Ba2CaScSb2 in P-4m2
functional: r²SCAN
unit cell volume (6 atoms): 211.1 Å³

ordered MgS0.25Te0.75 in P-4m2
functional: PET-OMat-S (machine-learned potential)
unit cell volume: 249.8 Å³
number of atoms in the cell: 8

Ir2WGa in P4/mmm
functional: r²SCAN
unit cell volume (4 atoms): 57.36 Å³

LiVS2 in P6_3/mmc
functional: r²SCAN
unit cell volume: 120.9 Å³
number of formula units Z: 2

HfZrSe2Te2 in Cm
functional: optPBE-vdW
unit cell volume (12 atoms): 351.1 Å³

Ta5Rh4Ir in P4/mmm
functional: r²SCAN
unit cell volume (Z = 1): 156.6 Å³

Hg32Be7RhSe40 in P-4
functional: r2SCAN+rVV10
unit cell volume (Z = 1): 2095 Å³

Y2NiSb2 in P-4m2
functional: r2SCAN+rVV10
unit cell volume (5 atoms): 122.2 Å³
volume per atom: 24.44 Å³